Simulation summary

- orthorhombic Bi$_{3}$SnO$_{7}$ (C222$_{1}$), 119Sn Mössbauer resonance: r²SCAN δ$_{IS}$ (Sn, rel. to CaSnO$_{3}$ or SnO$_{2}$) 0.15 mm/s, Mössbauer quadrupole splitting of tin -0.29 mm/s, electric field gradient (EFG) V$_{zz}$ at tin nuclei 3.20 ×10²¹ V/m², η of the EFG at Sn 0.83